Computed values

## Sc0.5Zr0.5Al3 (No. 221), configurationally random alloy
r2SCAN results
enthalpy of formation: -0.50 eV per atom